ZnGa2TeS3 (P1); r²SCAN (remark: signs depend on the cell's orientation); electrons' part of the Pockels coefficient (r63) 2.92 pm/V; electrons' part of the Pockels coefficient (r41) 2.85 pm/V; electrons' part of the Pockels coefficient (r52) 2.87 pm/V; electrons' part of the Pockels coefficient (r11) 1.12 pm/V; electrons' part of the Pockels coefficient (r53) 0.93 pm/V; electrons' part of the Pockels coefficient (r31) 0.88 pm/V
Ba2(TeO2)(TeO3) (Pm); r²SCAN (remark: signs depend on the cell's orientation); electrons' part of the Pockels coefficient (r23) -0.55 pm/V; electrons' part of the Pockels coefficient (r42) -0.61 pm/V; electrons' part of the Pockels coefficient (r13) 0.26 pm/V; electrons' part of the Pockels coefficient (r53) 0.08 pm/V; electrons' part of the Pockels coefficient (r33) 0.37 pm/V; electrons' part of the Pockels coefficient (r62) 0.13 pm/V
CsC4O3SF9 (P21); r²SCAN and r²SCAN+rVV10 (remark: signs depend on the cell's orientation); electrons' part of the Pockels coefficient (r32) -0.22 pm/V; electrons' part of the Pockels coefficient (r43) -0.23 pm/V; electrons' part of the Pockels coefficient (r63) -0.05 pm/V; electrons' part of the Pockels coefficient (r41) -0.05 pm/V; electrons' part of the Pockels coefficient (r61) 0.01 pm/V; electrons' part of the Pockels coefficient (r12) 0.01 pm/V
Ti2FeNiSb2 (R3m); r²SCAN (remark: signs depend on the cell's orientation); electrons' part of the Pockels coefficient (r33) 1.94 pm/V; electrons' part of the Pockels coefficient (r13) 0.50 pm/V; electrons' part of the Pockels coefficient (r22) 0.41 pm/V; electrons' part of the Pockels coefficient (r51) 0.51 pm/V
Pb15TiO17 (Pmm2); r²SCAN and r²SCAN+rVV10 (remark: signs depend on the cell's orientation); electrons' part of the Pockels coefficient (r51) 0.25 pm/V; electrons' part of the Pockels coefficient (r23) 0.28 pm/V; electrons' part of the Pockels coefficient (r13) 0.22 pm/V; electrons' part of the Pockels coefficient (r42) 0.32 pm/V; electrons' part of the Pockels coefficient (r33) 0.03 pm/V
BaZn2(BO3)2 (P212121); r²SCAN (remark: signs depend on the cell's orientation); electrons' part of the Pockels coefficient (r41) -0.13 pm/V; electrons' part of the Pockels coefficient (r63) -0.13 pm/V; electrons' part of the Pockels coefficient (r52) -0.12 pm/V